Calculated properties

PET-MAD-S 1.6 (machine-learned potential) predicts that CaLa4Ag5 (P4/mmm) has a unit-cell volume of 270.1 Å³ and a number of atoms in the cell of 10.

DFT (PBE) gives AlGa3O6 (Cm) a cell volume V of 213.4 Å³, a number of formula units Z of 2 and a volume per atom of 10.67 Å³.

MACE-MPA-0 (machine-learned potential) gives SnGe2Se3 (P-3m1) a unit cell volume (6 atoms) of 145.2 Å³ and a volume per atom of 24.21 Å³.

r2SCAN meta-GGA predicts that Nb7Ni (Im-3m) has a conventional cell volume of 272.7 Å³ and a number of atoms in the cell of 16.

r2SCAN+U gives BaTi2O5 (Pnma) a cell volume (Z = 4) of 441.9 Å³ and a volume per atom of 13.81 Å³.

DFT (PBEsol) predicts that ordered Mg0.25Cd0.5Zn0.25Se (Amm2) has a cell volume of 417.4 Å³ and a number of atoms in the cell of 16.

PET-OMAD-S (machine-learned potential) gives ordered SnS0.125Se0.75Te0.125 (Cmmm) a unit-cell volume of 848.5 Å³ and a number of atoms in the cell of 32.

DFT (PBE) gives AgNa2TlO2 (I4mm) a unit cell volume of 222.8 Å³ and a number of atoms in the cell of 12.

PET-OMAD-S (machine-learned potential) gives Hf5Al2C3 (R-3m) a cell volume V (hexagonal axes, 30 atoms) of 465.9 Å³.

r2SCAN meta-GGA gives calcium pyroarsenate (P41212) a cell volume V (Z = 4) of 589.2 Å³.

r2SCAN meta-GGA predicts that InY2C (R-3m) has a cell volume (hexagonal axes) of 274.8 Å³ and a number of atoms in the cell of 12.

r2SCAN meta-GGA predicts that Rb3Ag2HP4O14 (P-1) has a volume of the unit cell (Z = 1) of 371.3 Å³ and a volume per atom of 15.47 Å³.

r2SCAN+D3(BJ) predicts that IrTeBr (Pmmn) has a unit-cell volume (Z = 2) of 152.2 Å³.

DFT (PBE) gives Cs2SiSe3 (C2/m) a unit cell volume (Z = 4) of 949.4 Å³ and a volume per atom of 39.56 Å³.

HSE12+SOC predicts that IrBaS2 (Cmcm) has a unit cell volume of 396.2 Å³ and a number of atoms in the cell of 16.

r2SCAN meta-GGA predicts that CSn9 (I-4) has a unit-cell volume (Z = 2) of 606.8 Å³ and a volume per atom of 30.34 Å³.

r2SCAN meta-GGA gives Zn2PtNi5 (P-4m2) a unit-cell volume (Z = 1) of 94.00 Å³ and a volume per atom of 11.75 Å³.

MACE-MPA-0 (machine-learned potential) predicts that ordered Zn0.5Hg0.5S0.25Se0.5Te0.25 (Amm2) has a unit cell volume (16 atoms) of 444.2 Å³.

r2SCAN meta-GGA gives ScOs2 (Fd-3m) a cell volume (Z = 8) of 397.6 Å³.

DFT (PBEsol) gives Zn2Mg2SO3 (Cm) a cell volume (16 atoms) of 217.5 Å³.

r2SCAN meta-GGA gives Nb3TaAsP3 (Pmm2) a unit cell volume of 130.4 Å³, a number of formula units Z of 1 and a volume per atom of 16.30 Å³.

DFT (PBEsol) predicts that CuCo4Sc5 (P4/mmm) has a volume of the unit cell (Z = 1) of 149.4 Å³ and a volume per atom of 14.94 Å³.

MACE-MPA-0 (machine-learned potential) gives indium (Im-3m) a cell volume V of 55.00 Å³ and a number of atoms in the cell of 2.

r2SCAN meta-GGA predicts that Zn3Hg3Se5Te (P3m1) has a conventional cell volume (Z = 1) of 324.8 Å³.

DFT (PBE) predicts that NbP (I41md) has a conventional cell volume (Z = 4) of 127.9 Å³.

rev-vdW-DF2 gives zirconium tetrachloride (P2/c) a conventional cell volume of 274.8 Å³ and a number of atoms in the cell of 10.

r2SCAN+rVV10 gives BiAuHfTe4 (Cm) a volume of the conventional unit cell of 444.1 Å³ and a number of atoms in the cell of 14.

r2SCAN meta-GGA predicts that CoFeB2 (Pmc21) has a unit cell volume (Z = 2) of 62.32 Å³.

r2SCAN meta-GGA gives Sr4SbBr5 (C2/m) a cell volume V (20 atoms) of 773.2 Å³.

r2SCAN0 gives antifluorite lithium oxide a unit cell volume of 93.36 Å³ and a number of atoms in the cell of 12.

DFT (PBEsol) gives MoTa2CO2 (Pm) a conventional cell volume of 68.48 Å³, a number of formula units Z of 1 and a volume per atom of 11.41 Å³.

r2SCAN meta-GGA predicts that Ta4AlP (P4/mcc) has a unit cell volume of 194.9 Å³ and a number of atoms in the cell of 12.